Calculated properties

Y4MgCu in F-43m was studied in r2SCAN meta-GGA, where its energy above hull equals 7 meV/atom, its cohesive energy equals 3.79 eV/atom, its states at Fermi level equals 1.03 per eV per atom, its unenhanced Sommerfeld coefficient equals 14.58 mJ/(mol K²) and its density equals 4.43 g/cm³. Within r2SCAN+rVV10, CrSnV3Te8 in R3m is found to have an energy above hull of 47 meV/atom, a cohesive energy of 3.69 eV/atom, a states at Fermi level of 0.24 per eV per atom, an unenhanced Sommerfeld coefficient of 7.3 mJ/(mol K²), a density of 6.14 g/cm³ and a formation energy with spin-orbit coupling of -0.446 eV/atom. Within r2SCAN+rVV10, CrNbSe4 in P2/m is found to have an energy above hull of 34 meV/atom, a cohesive energy of 4.39 eV/atom, a states at Fermi level of 0.14 per eV per atom, an unenhanced Sommerfeld coefficient of 1.92 mJ/(mol K²) and a density of 5.71 g/cm³. Ba2SbO5 in Pnma was studied in r2SCAN meta-GGA, where its energy above hull equals 104 meV/atom, its cohesive energy equals 4.85 eV/atom, its states at Fermi level equals 0.47 per eV per atom, its unenhanced Sommerfeld coefficient equals 8.80 mJ/(mol K²), its density equals 6.26 g/cm³ and its formation energy with spin-orbit coupling equals -2.242 eV/atom. Within r2SCAN meta-GGA, SrIrGa5 in P4/mmm is found to have an energy above hull of 125 meV/atom, a cohesive energy of 3.70 eV/atom, a states at Fermi level of 0.28 per eV per atom, an unenhanced Sommerfeld coefficient of 4.62 mJ/(mol K²), a density of 7.64 g/cm³ and a formation energy with spin-orbit coupling of -0.397 eV/atom. Within r2SCAN meta-GGA, Ru2CrGa in Fm-3m is found to have an energy above hull of 0.0 meV/atom, a cohesive energy of 4.94 eV/atom, a states at Fermi level of 1.47 per eV per atom, an unenhanced Sommerfeld coefficient of 13.88 mJ/(mol K²) and a density of 10.16 g/cm³. Within r2SCAN meta-GGA, BaFe2AsP in I4mm is found to have an energy above hull of 5 meV/atom, a cohesive energy of 4.27 eV/atom, a states at Fermi level of 0.10 per eV per atom, an unenhanced Sommerfeld coefficient of 1.25 mJ/(mol K²) and a density of 5.77 g/cm³. Within r2SCAN meta-GGA, TiRhZn4 in F-43m is found to have an energy above hull of 66 meV/atom, a cohesive energy of 3.00 eV/atom, a states at Fermi level of 0.73 per eV per atom, an unenhanced Sommerfeld coefficient of 10.38 mJ/(mol K²) and a density of 8.28 g/cm³. Ca2Pt2As in Immm was studied in r2SCAN meta-GGA, where its energy above hull equals 79 meV/atom, its cohesive energy equals 4.75 eV/atom, its states at Fermi level equals 0.16 per eV per atom, its unenhanced Sommerfeld coefficient equals 1.85 mJ/(mol K²), its density equals 8.69 g/cm³ and its formation energy with spin-orbit coupling equals -1.039 eV/atom. Within r2SCAN meta-GGA, Rh12Si5 in I4/m is found to have an energy above hull of 59 meV/atom, a cohesive energy of 5.81 eV/atom, a states at Fermi level of 0.83 per eV per atom, an unenhanced Sommerfeld coefficient of 33.1 mJ/(mol K²) and a density of 9.92 g/cm³. Mn2Ni9Sb in P4/mmm was studied in r2SCAN meta-GGA, where its energy above hull equals 15 meV/atom, its cohesive energy equals 4.40 eV/atom, its states at Fermi level equals 0.54 per eV per atom, its unenhanced Sommerfeld coefficient equals 15.2 mJ/(mol K²), its density equals 9.01 g/cm³ and its formation energy with spin-orbit coupling equals -0.161 eV/atom. BaAuAl2 in R3m was studied in r2SCAN meta-GGA, where its energy above hull equals 67 meV/atom, its cohesive energy equals 3.67 eV/atom, its states at Fermi level equals 0.59 per eV per atom, its unenhanced Sommerfeld coefficient equals 5.56 mJ/(mol K²), its density equals 6.06 g/cm³ and its formation energy with spin-orbit coupling equals -0.528 eV/atom. Within r2SCAN+U, Ba4NdMn3O12 in R-3m is found to have an energy above hull of 39 meV/atom, a states at Fermi level of 0.59 per eV per atom, an unenhanced Sommerfeld coefficient of 28.0 mJ/(mol K²), a density of 6.06 g/cm³ and a net moment without 4f moments of 8.31 μB per formula unit. Within r2SCAN meta-GGA, Ag4AlSn in P4/mmm is found to have an energy above hull of 92 meV/atom, a cohesive energy of 3.01 eV/atom, a states at Fermi level of 0.21 per eV per atom, an unenhanced Sommerfeld coefficient of 3.00 mJ/(mol K²), a density of 8.77 g/cm³ and a formation energy with spin-orbit coupling of 0.041 eV/atom. Within r2SCAN meta-GGA, Sc4IrCl4 in C2/c is found to have an energy above hull of 23 meV/atom, a cohesive energy of 4.93 eV/atom, a states at Fermi level of 0.41 per eV per atom, an unenhanced Sommerfeld coefficient of 8.64 mJ/(mol K²), a density of 4.32 g/cm³ and a formation energy with spin-orbit coupling of -1.767 eV/atom. EuCo2Ga8 in Pbam was studied in r2SCAN meta-GGA, where its energy above hull equals 0.0 meV/atom, its cohesive energy equals 3.46 eV/atom, its states at Fermi level equals 0.21 per eV per atom, its unenhanced Sommerfeld coefficient equals 5.4 mJ/(mol K²) and its density equals 7.85 g/cm³. CoNiPd4 in C2/m was studied in r2SCAN meta-GGA, where its energy above hull equals 32 meV/atom, its cohesive energy equals 4.29 eV/atom, its states at Fermi level equals 0.62 per eV per atom, its unenhanced Sommerfeld coefficient equals 8.82 mJ/(mol K²) and its density equals 10.83 g/cm³. La3Ni2Pt2Ge4 in Immm was studied in r2SCAN meta-GGA, where its energy above hull equals 9 meV/atom, its cohesive energy equals 5.33 eV/atom, its states at Fermi level equals 0.75 per eV per atom, its unenhanced Sommerfeld coefficient equals 19.4 mJ/(mol K²), its density equals 9.03 g/cm³ and its formation energy with spin-orbit coupling equals -0.962 eV/atom. Y8Si3AsTe3 in R-3m was studied in r2SCAN+rVV10, where its energy above hull equals 84 meV/atom, its cohesive energy equals 5.24 eV/atom, its states at Fermi level equals 0.27 per eV per atom, its unenhanced Sommerfeld coefficient equals 9.6 mJ/(mol K²), its density equals 4.93 g/cm³ and its formation energy with spin-orbit coupling equals -1.250 eV/atom. La2Ir3PtGe4 in P-4m2 was studied in r2SCAN meta-GGA, where its energy above hull equals 42 meV/atom, its cohesive energy equals 5.93 eV/atom, its states at Fermi level equals 0.48 per eV per atom, its unenhanced Sommerfeld coefficient equals 11.2 mJ/(mol K²), its density equals 11.8 g/cm³ and its formation energy with spin-orbit coupling equals -0.871 eV/atom. Sr3Al2Sn3 in Cmcm was studied in r2SCAN meta-GGA, where its energy above hull equals 43 meV/atom, its cohesive energy equals 3.35 eV/atom, its states at Fermi level equals 0.19 per eV per atom, its unenhanced Sommerfeld coefficient equals 3.60 mJ/(mol K²), its density equals 4.70 g/cm³ and its formation energy with spin-orbit coupling equals -0.554 eV/atom. Ca2Pd5Cu2Ag in P4/mbm was studied in r2SCAN meta-GGA, where its energy above hull equals 35 meV/atom, its cohesive energy equals 3.96 eV/atom, its states at Fermi level equals 0.25 per eV per atom, its unenhanced Sommerfeld coefficient equals 6.0 mJ/(mol K²) and its density equals 8.27 g/cm³. Ba3FeS5 in Pnma was studied in r2SCAN+rVV10, where its energy above hull equals 16 meV/atom, its cohesive energy equals 4.81 eV/atom, its states at Fermi level equals 0.24 per eV per atom, its unenhanced Sommerfeld coefficient equals 5.13 mJ/(mol K²) and its density equals 4.34 g/cm³. Within r2SCAN meta-GGA, Sr3Ag3Ga in C2/m is found to have an energy above hull of 42 meV/atom, a cohesive energy of 2.72 eV/atom, a states at Fermi level of 0.64 per eV per atom, an unenhanced Sommerfeld coefficient of 10.64 mJ/(mol K²) and a density of 5.39 g/cm³. Within r2SCAN+rVV10, Hf2CBrCl in P3m1 is found to have an energy above hull of 3 meV/atom, a cohesive energy of 6.33 eV/atom, a states at Fermi level of 0.21 per eV per atom, an unenhanced Sommerfeld coefficient of 2.45 mJ/(mol K²), a density of 8.67 g/cm³ and a formation energy with spin-orbit coupling of -1.553 eV/atom. Zr4C3P in R-3m was studied in r2SCAN meta-GGA, where its energy above hull equals 16 meV/atom, its cohesive energy equals 7.25 eV/atom, its states at Fermi level equals 0.15 per eV per atom, its unenhanced Sommerfeld coefficient equals 2.80 mJ/(mol K²) and its density equals 6.24 g/cm³. Ba7Ge3N2 in Cmmm was studied in r2SCAN meta-GGA, where its energy above hull equals 111 meV/atom, its cohesive energy equals 3.52 eV/atom, its states at Fermi level equals 0.16 per eV per atom, its unenhanced Sommerfeld coefficient equals 4.4 mJ/(mol K²) and its density equals 5.29 g/cm³. Within r2SCAN meta-GGA, La2Pt8Sb in Amm2 is found to have an energy above hull of 6 meV/atom, a cohesive energy of 5.96 eV/atom, a states at Fermi level of 0.48 per eV per atom, an unenhanced Sommerfeld coefficient of 12.4 mJ/(mol K²), a density of 14.87 g/cm³ and a formation energy with spin-orbit coupling of -0.848 eV/atom. Within r2SCAN meta-GGA, Mg4In2N in I41/amd is found to have an energy above hull of 14 meV/atom, a cohesive energy of 2.75 eV/atom, a states at Fermi level of 0.13 per eV per atom, an unenhanced Sommerfeld coefficient of 2.17 mJ/(mol K²) and a density of 4.45 g/cm³. SrZnAs2 in I4/mmm was studied in r2SCAN meta-GGA, where its energy above hull equals 54 meV/atom, its cohesive energy equals 3.05 eV/atom, its states at Fermi level equals 0.18 per eV per atom, its unenhanced Sommerfeld coefficient equals 1.72 mJ/(mol K²) and its density equals 5.50 g/cm³. TiMnB3 in Cmcm was studied in r2SCAN meta-GGA, where its energy above hull equals 26 meV/atom, its cohesive energy equals 6.13 eV/atom, its states at Fermi level equals 0.22 per eV per atom, its unenhanced Sommerfeld coefficient equals 2.55 mJ/(mol K²) and its density equals 5.28 g/cm³. Within r2SCAN meta-GGA, Zr4CuZn in P4/mmm is found to have an energy above hull of 11 meV/atom, a cohesive energy of 4.85 eV/atom, a states at Fermi level of 0.79 per eV per atom, an unenhanced Sommerfeld coefficient of 11.16 mJ/(mol K²) and a density of 6.89 g/cm³.